glassy Hf0.72Si0.19Zr0.09O0.8N0.8; r²SCAN+rVV10 (remark: a learned potential made the glass); harmonic specific heat at 500 K 0.339 J g⁻¹ K⁻¹; harmonic specific heat at 600 K 0.353 J g⁻¹ K⁻¹
glassy 64SiO2·36Li2O; r²SCAN+rVV10 (remark: a learned potential made the glass); harmonic specific heat at 500 K 1.25 J g⁻¹ K⁻¹; harmonic specific heat at 600 K 1.32 J g⁻¹ K⁻¹
glassy Ge5Te88Se7 (at.%); r²SCAN+rVV10 (remark: a learned potential made the glass); harmonic specific heat at 100 K 0.173 J g⁻¹ K⁻¹; harmonic specific heat at 150 K 0.189 J g⁻¹ K⁻¹; harmonic specific heat at 200 K 0.195 J g⁻¹ K⁻¹; harmonic specific heat at 250 K 0.199 J g⁻¹ K⁻¹; harmonic specific heat at 300 K 0.201 J g⁻¹ K⁻¹; harmonic specific heat at 400 K 0.203 J g⁻¹ K⁻¹
glassy C42H29Si29 (2.034 g/cc); r²SCAN+rVV10 (remark: a learned potential made the glass); harmonic specific heat at 100 K 0.196 J g⁻¹ K⁻¹; harmonic specific heat at 150 K 0.376 J g⁻¹ K⁻¹; harmonic specific heat at 200 K 0.557 J g⁻¹ K⁻¹; harmonic specific heat at 250 K 0.724 J g⁻¹ K⁻¹; harmonic specific heat at 300 K 0.870 J g⁻¹ K⁻¹; harmonic specific heat at 400 K 1.09 J g⁻¹ K⁻¹
amorphous Ta50Si43Ti7 oxide; r²SCAN+rVV10 (remark: a learned potential made the glass); harmonic specific heat at 100 K 0.156 J g⁻¹ K⁻¹; harmonic specific heat at 150 K 0.234 J g⁻¹ K⁻¹; harmonic specific heat at 200 K 0.296 J g⁻¹ K⁻¹; harmonic specific heat at 250 K 0.346 J g⁻¹ K⁻¹; harmonic specific heat at 300 K 0.385 J g⁻¹ K⁻¹; harmonic specific heat at 400 K 0.442 J g⁻¹ K⁻¹
glassy ZrO2–HfO2–La2O3 (58.8 mol% ZrO2, 28.2 mol% HfO2, 13 mol% La2O3); r²SCAN+rVV10 (remark: a learned potential made the glass); harmonic specific heat at 500 K 0.422 J g⁻¹ K⁻¹; harmonic specific heat at 600 K 0.434 J g⁻¹ K⁻¹
amorphous Hf53Si24Al23 oxide; r²SCAN+rVV10 (remark: a learned potential made the glass); harmonic specific heat at 500 K 0.446 J g⁻¹ K⁻¹; harmonic specific heat at 600 K 0.466 J g⁻¹ K⁻¹
glassy B45C37H18 (2.397 g/cc); r²SCAN+rVV10 (remark: a learned potential made the glass; the glass is under strong stress); harmonic specific heat at 100 K 0.150 J g⁻¹ K⁻¹; harmonic specific heat at 150 K 0.347 J g⁻¹ K⁻¹; harmonic specific heat at 200 K 0.573 J g⁻¹ K⁻¹; harmonic specific heat at 250 K 0.801 J g⁻¹ K⁻¹; harmonic specific heat at 300 K 1.02 J g⁻¹ K⁻¹; harmonic specific heat at 400 K 1.38 J g⁻¹ K⁻¹
glassy Ni50B40Mo10; DFT-r2SCAN (remark: a learned potential made the glass); harmonic specific heat at 100 K 0.205 J g⁻¹ K⁻¹; harmonic specific heat at 150 K 0.304 J g⁻¹ K⁻¹; harmonic specific heat at 200 K 0.375 J g⁻¹ K⁻¹; harmonic specific heat at 250 K 0.424 J g⁻¹ K⁻¹; harmonic specific heat at 300 K 0.459 J g⁻¹ K⁻¹; harmonic specific heat at 400 K 0.502 J g⁻¹ K⁻¹
glassy Al0.49Si0.34La0.17O1.48N0.13; r²SCAN+rVV10 (remark: a learned potential made the glass); harmonic specific heat at 500 K 0.749 J g⁻¹ K⁻¹; harmonic specific heat at 600 K 0.789 J g⁻¹ K⁻¹
amorphous Hf39Zr36La25 oxynitride with 40% N; r²SCAN+rVV10 (remark: a learned potential made the glass); harmonic specific heat at 100 K 0.139 J g⁻¹ K⁻¹; harmonic specific heat at 150 K 0.203 J g⁻¹ K⁻¹; harmonic specific heat at 200 K 0.251 J g⁻¹ K⁻¹; harmonic specific heat at 250 K 0.286 J g⁻¹ K⁻¹; harmonic specific heat at 300 K 0.311 J g⁻¹ K⁻¹; harmonic specific heat at 400 K 0.342 J g⁻¹ K⁻¹
glassy Ta2O5–GeO2–BaO (50.4 mol% Ta2O5, 36.1 mol% GeO2, 13.5 mol% BaO); r²SCAN+rVV10 (remark: a learned potential made the glass); harmonic specific heat at 500 K 0.379 J g⁻¹ K⁻¹; harmonic specific heat at 600 K 0.393 J g⁻¹ K⁻¹
glassy La0.54Hf0.46O0.99N0.49; r²SCAN+rVV10 (remark: a learned potential made the glass); harmonic specific heat at 100 K 0.139 J g⁻¹ K⁻¹; harmonic specific heat at 150 K 0.193 J g⁻¹ K⁻¹; harmonic specific heat at 200 K 0.233 J g⁻¹ K⁻¹; harmonic specific heat at 250 K 0.260 J g⁻¹ K⁻¹; harmonic specific heat at 300 K 0.280 J g⁻¹ K⁻¹; harmonic specific heat at 400 K 0.304 J g⁻¹ K⁻¹
glassy SiO2–B2O3–P2O5–ZnO (65.4 mol% SiO2, 15.1 mol% B2O3, 10.7 mol% P2O5, 8.8 mol% ZnO); r²SCAN+rVV10 (remark: a learned potential made the glass); harmonic specific heat at 100 K 0.277 J g⁻¹ K⁻¹; harmonic specific heat at 150 K 0.418 J g⁻¹ K⁻¹; harmonic specific heat at 200 K 0.538 J g⁻¹ K⁻¹; harmonic specific heat at 250 K 0.640 J g⁻¹ K⁻¹; harmonic specific heat at 300 K 0.728 J g⁻¹ K⁻¹; harmonic specific heat at 400 K 0.865 J g⁻¹ K⁻¹
glassy Si0.68Ca0.32O1.16N0.35; r²SCAN+rVV10 (remark: a learned potential made the glass); harmonic specific heat at 500 K 0.919 J g⁻¹ K⁻¹; harmonic specific heat at 600 K 0.971 J g⁻¹ K⁻¹
glassy B37C31H32 (2.208 g/cc); r²SCAN+rVV10 (remark: a learned potential made the glass; the glass is under strong stress); harmonic specific heat at 100 K 0.173 J g⁻¹ K⁻¹; harmonic specific heat at 150 K 0.377 J g⁻¹ K⁻¹; harmonic specific heat at 200 K 0.606 J g⁻¹ K⁻¹; harmonic specific heat at 250 K 0.842 J g⁻¹ K⁻¹; harmonic specific heat at 300 K 1.07 J g⁻¹ K⁻¹; harmonic specific heat at 400 K 1.47 J g⁻¹ K⁻¹
amorphous Si61Ga39 oxide; r²SCAN+rVV10 (remark: a learned potential made the glass; the cells have voids); harmonic specific heat at 500 K 0.779 J g⁻¹ K⁻¹; harmonic specific heat at 600 K 0.823 J g⁻¹ K⁻¹
glassy ZrO2–Ta2O5–Lu2O3 (69.3 mol% ZrO2, 26.1 mol% Ta2O5, 4.6 mol% Lu2O3); r²SCAN+rVV10 (remark: a learned potential made the glass); harmonic specific heat at 500 K 0.419 J g⁻¹ K⁻¹; harmonic specific heat at 600 K 0.433 J g⁻¹ K⁻¹
glassy Hf0.68Ba0.19Al0.13O1.04N0.47; r²SCAN+rVV10 (remark: a learned potential made the glass); harmonic specific heat at 500 K 0.321 J g⁻¹ K⁻¹; harmonic specific heat at 600 K 0.332 J g⁻¹ K⁻¹
glassy Ge25Si11Se64 (at.%); r²SCAN+rVV10 (remark: a learned potential made the glass); harmonic specific heat at 100 K 0.220 J g⁻¹ K⁻¹; harmonic specific heat at 150 K 0.269 J g⁻¹ K⁻¹; harmonic specific heat at 200 K 0.296 J g⁻¹ K⁻¹; harmonic specific heat at 250 K 0.311 J g⁻¹ K⁻¹; harmonic specific heat at 300 K 0.321 J g⁻¹ K⁻¹; harmonic specific heat at 400 K 0.332 J g⁻¹ K⁻¹
glassy Ge17Sb27Se56 (at.%); r²SCAN+rVV10 (remark: a learned potential made the glass); harmonic specific heat at 100 K 0.206 J g⁻¹ K⁻¹; harmonic specific heat at 150 K 0.239 J g⁻¹ K⁻¹; harmonic specific heat at 200 K 0.255 J g⁻¹ K⁻¹; harmonic specific heat at 250 K 0.263 J g⁻¹ K⁻¹; harmonic specific heat at 300 K 0.267 J g⁻¹ K⁻¹; harmonic specific heat at 400 K 0.272 J g⁻¹ K⁻¹
melt-quenched amorphous Co40Fe40Hf20; DFT-r2SCAN (remark: a learned potential made the glass; some cells are partly ordered); harmonic specific heat at 100 K 0.184 J g⁻¹ K⁻¹; harmonic specific heat at 150 K 0.237 J g⁻¹ K⁻¹; harmonic specific heat at 200 K 0.263 J g⁻¹ K⁻¹; harmonic specific heat at 250 K 0.277 J g⁻¹ K⁻¹; harmonic specific heat at 300 K 0.285 J g⁻¹ K⁻¹; harmonic specific heat at 400 K 0.294 J g⁻¹ K⁻¹
glassy C0.9H0.1 (2.588 g/cc); r²SCAN+rVV10 (remark: a learned potential made the glass); harmonic specific heat at 100 K 0.0975 J g⁻¹ K⁻¹; harmonic specific heat at 150 K 0.232 J g⁻¹ K⁻¹; harmonic specific heat at 200 K 0.395 J g⁻¹ K⁻¹; harmonic specific heat at 250 K 0.568 J g⁻¹ K⁻¹; harmonic specific heat at 300 K 0.740 J g⁻¹ K⁻¹; harmonic specific heat at 400 K 1.05 J g⁻¹ K⁻¹
glassy HfO2–Sc2O3 (71.8 mol% HfO2, 28.2 mol% Sc2O3); r²SCAN+rVV10 (remark: a learned potential made the glass); harmonic specific heat at 100 K 0.138 J g⁻¹ K⁻¹; harmonic specific heat at 150 K 0.215 J g⁻¹ K⁻¹; harmonic specific heat at 200 K 0.277 J g⁻¹ K⁻¹; harmonic specific heat at 250 K 0.322 J g⁻¹ K⁻¹; harmonic specific heat at 300 K 0.355 J g⁻¹ K⁻¹; harmonic specific heat at 400 K 0.396 J g⁻¹ K⁻¹